Q: What does r2SCAN+rVV10 give for Rb2NbSCl5 (space group I4mm)?
A: The shear modulus is 9.6 GPa, the Young's modulus is 24.7 GPa, the Poisson ratio is 0.28, the density is 3.20 g/cm³, the hydrostatic bulk modulus is 18.8 GPa and the universal anisotropy index is 0.63.

Q: What does r2SCAN+rVV10 give for C30H24CoN4O8 (space group P-1)?
A: The shear modulus is 8.7 GPa, the Young's modulus is 22.8 GPa, the Poisson ratio is 0.31, the density is 1.65 g/cm³, the hydrostatic bulk modulus is 14.0 GPa and the universal anisotropy index is 9.6.

Q: What does r²SCAN give for NaRaP (space group P63/mmc)?
A: The shear modulus is 23 GPa and the Young's modulus is 57 GPa.

Task: estimate the r²SCAN result for CoNiAl2 (space group P4/mmm).
Answer: shear modulus 105 GPa, Young's modulus 263 GPa, Poisson ratio 0.25, density 6.14 g/cm³, hydrostatic bulk modulus 178 GPa and universal anisotropy index 0.82